monoclinic sodium indium chromium chloride NaIn₃Cr₂Cl₉ (space group C2/m)
functional: r2SCAN+U+rVV10 shifted to the HSE06 gap
index of refraction at 44° to the a-axis for a wavelength of 589 nm: 1.26
refractive index at 589 nm at 44° to the c axis: 2.12
refractive index along the b axis at 589 nm: 2.19

tetragonal bismuth platinum scandium oxide BiPtScO₆ (space group P4₂nm)
functional: r2SCAN shifted to the HSE06 gap
RI at 589 nm (polarization ⊥ c): 2.65
index of refraction along c at a wavelength of 589 nm: 3.05

monoclinic La₂PN (space group P2/c)
functional: r2SCAN shifted to the HSE06 gap
refractive index n for 589 nm light polarised normal to (001): 3.12
refractive index along the b axis at 589 nm: 3.48
na(589 nm): 3.70

orthorhombic CsCN₇ (space group P2₁2₁2₁)
functional: r2SCAN shifted to the HSE06 gap
na(589 nm): 1.66
refractive index along the b axis at 589 nm: 1.86
index of refraction along c at a wavelength of 589 nm: 1.80

monoclinic lithium cerium chloride Li₃CeCl₇ (space group Cm)
functional: r2SCAN+rVV10 shifted to the HSE06 gap
refractive index at 589 nm at 15° to the c axis: 1.99
index of refraction at 56° to the a-axis for a wavelength of 589 nm: 2.03
refractive index along the b axis at 589 nm: 2.05

monoclinic MgSb₂Se₄ (space group C2/m)
functional: r2SCAN+rVV10 shifted to the HSE06 gap
index of refraction at 46° to the a-axis for a wavelength of 589 nm: 3.23
refractive index at 589 nm at 33° to the c axis: 3.81
refractive index along the b axis at 589 nm: 3.97

monoclinic lead magnesium manganese chloride PbMgMn₂Cl₈ (space group P2/m)
functional: r2SCAN+U+rVV10 shifted to the HSE06 gap
index of refraction at 34° to the a-axis for a wavelength of 589 nm: 1.91
refractive index at 589 nm at 33° to the c axis: 1.93
refractive index along the b axis at 589 nm: 1.96

monoclinic barium strontium fluoride Ba₂SrF₈ (space group C2/m)
functional: r2SCAN shifted to the HSE06 gap
refractive index at 589 nm at 34° to the c axis: 1.53
refractive index along the b axis at 589 nm: 1.54
index of refraction at 11° to the a-axis for a wavelength of 589 nm: 2.08

AgPuF6 (space group R-3)
functional: r2SCAN shifted to the HSE06 gap
RI at 589 nm (polarization ⊥ c): 2.78
index of refraction along c at a wavelength of 589 nm: 3.35

trigonal cesium potassium bismuth bromide Cs₂KBi₂Br₉ (space group P-3m1)
functional: r2SCAN shifted to the HSE06 gap+SOC
RI at 589 nm (polarization ⊥ c): 2.37
index of refraction along c at a wavelength of 589 nm: 2.38

tetragonal Y₂O₂Se (space group I4/mmm)
functional: r2SCAN shifted to the HSE06 gap
RI at 589 nm (polarization ⊥ c): 2.52
index of refraction along c at a wavelength of 589 nm: 2.26

Rb2HoTmSe4 (space group P2/m)
functional: r2SCAN+rVV10 shifted to the HSE06 gap
refractive index n for 589 nm light polarised normal to (001): 2.31
refractive index along the b axis at 589 nm: 2.45
na(589 nm): 2.45

triclinic C₃₀H₃₈S₁₂ (space group P-1)
functional: r2SCAN+rVV10 shifted to the HSE06 gap
refractive index at 589 nm at 35° to the c axis: 1.71
real part of the refractive index at 589 nm with the electric field 34° off the b axis: 2.10
index of refraction at 47° to the a-axis for a wavelength of 589 nm: 2.26

triclinic calcium zinc vanadium oxide CaZnV₂O₆ (space group P-1)
functional: r2SCAN+U shifted to the HSE06 gap
real part of the refractive index at 589 nm with the electric field 33° off the b axis: 2.11
refractive index at 589 nm at 25° to the c axis: 2.14
index of refraction at 16° to the a-axis for a wavelength of 589 nm: 2.29

monoclinic rubidium calcium zinc chloride RbCaZnCl₅ (space group C2/c)
functional: r2SCAN+rVV10 shifted to the HSE06 gap
index of refraction at 13° to the a-axis for a wavelength of 589 nm: 1.65
refractive index along the b axis at 589 nm: 1.66
refractive index at 589 nm at 10° to the c axis: 1.66

monoclinic RhGeTe (space group P2₁/c)
functional: r2SCAN shifted to the HSE06 gap
refractive index along the b axis at 589 nm: 4.68
index of refraction at 29° to the a-axis for a wavelength of 589 nm: 4.45
refractive index at 589 nm at 55° to the c axis: 5.37

triclinic C₁₆H₁₀Cl₄O₆Zn (space group P-1)
functional: r2SCAN+rVV10 shifted to the HSE06 gap
index of refraction at 28° to the a-axis for a wavelength of 589 nm: 1.70
refractive index at 589 nm at 32° to the c axis: 1.78
real part of the refractive index at 589 nm with the electric field 47° off the b axis: 1.91

triclinic zirconium titanium oxide ZrTiO₄ (space group P1)
functional: r2SCAN shifted to the HSE06 gap
refractive index at 589 nm nearly normal to the ac plane: 2.22
refractive index at 589 nm at 28° to the c axis: 2.32
index of refraction at 30° to the a-axis for a wavelength of 589 nm: 2.36

rhombohedral rubidium iridium telluride RbIrTe₂ (space group R-3m)
functional: r2SCAN+rVV10 shifted to the HSE06 gap
RI at 589 nm (polarization ⊥ c): 4.80
index of refraction along c at a wavelength of 589 nm: 3.05

trigonal Zr₃Br₄Cl₂ (space group P3m1)
functional: r2SCAN+rVV10 shifted to the HSE06 gap
RI at 589 nm (polarization ⊥ c): 5.19
index of refraction along c at a wavelength of 589 nm: 2.52

monoclinic YAtCl₂ (space group C2/m)
functional: r2SCAN+rVV10 shifted to the HSE06 gap
index of refraction at 40° to the a-axis for a wavelength of 589 nm: 1.89
refractive index at 589 nm at 50° to the c axis: 2.04
refractive index along the b axis at 589 nm: 2.04

tetragonal strontium manganese tin oxide Sr₃MnSnO₇ (space group I4mm)
functional: r2SCAN+U shifted to the HSE06 gap
RI at 589 nm (polarization ⊥ c): 2.56
index of refraction along c at a wavelength of 589 nm: 2.18

Ag2BiGaS4 (space group Pmn21)
functional: r2SCAN shifted to the HSE06 gap+SOC
na(589 nm): 4.16
refractive index along the b axis at 589 nm: 2.96
index of refraction along c at a wavelength of 589 nm: 3.28

tetragonal potassium silver chloride KAg₃Cl₄ (space group I-42m)
functional: r2SCAN+rVV10 shifted to the HSE06 gap
RI at 589 nm (polarization ⊥ c): 2.03
index of refraction along c at a wavelength of 589 nm: 1.87

monoclinic terbium sulfide TbS₂ (space group P2₁/c)
functional: r2SCAN shifted to the HSE06 gap
na(589 nm): 2.81
refractive index along the b axis at 589 nm: 3.19
index of refraction along c at a wavelength of 589 nm: 3.54

triclinic C₁₁H₉NO₄ (space group P-1)
functional: r2SCAN+rVV10 shifted to the HSE06 gap
refractive index at 589 nm at 48° to the c axis: 1.58
refractive index along the b axis at 589 nm: 2.03
index of refraction at 36° to the a-axis for a wavelength of 589 nm: 2.08

orthorhombic potassium gold plutonium selenide KAuPuSe₃ (space group Cmcm)
functional: r2SCAN+rVV10 shifted to the HSE06 gap
na(589 nm): 2.54
refractive index along the b axis at 589 nm: 2.74
index of refraction along c at a wavelength of 589 nm: 1.42

monoclinic barium calcium lead selenide Ba₂CaPbSe₄ (space group P2/m)
functional: r2SCAN+rVV10 shifted to the HSE06 gap
refractive index (589 nm, nearly ⊥ bc plane): 2.67
refractive index at 589 nm at 10° to the c axis: 2.73
refractive index along the b axis at 589 nm: 2.73

Na3Ba2USe6 (space group C2/m)
functional: r2SCAN+rVV10 shifted to the HSE06 gap
refractive index at 589 nm at 40° to the c axis: 2.58
refractive index along the b axis at 589 nm: 2.62
index of refraction at 18° to the a-axis for a wavelength of 589 nm: 2.64

triclinic RbAs₂Se₄ (space group P-1)
functional: r2SCAN+rVV10 shifted to the HSE06 gap
real part of the refractive index at 589 nm with the electric field 25° off the b axis: 2.96
refractive index at 589 nm at 38° to the c axis: 4.03
index of refraction at 25° to the a-axis for a wavelength of 589 nm: 4.44

RbPtPaSe3 (space group Cmcm)
functional: r2SCAN+rVV10 shifted to the HSE06 gap
na(589 nm): 3.33
refractive index along the b axis at 589 nm: 2.91
index of refraction along c at a wavelength of 589 nm: 5.26

cotunnite-type PbBr₂
functional: r2SCAN shifted to the HSE06 gap+SOC
na(589 nm): 2.57
refractive index along the b axis at 589 nm: 2.63
index of refraction along c at a wavelength of 589 nm: 2.57
experiment: refractive index = 2.53 (white light)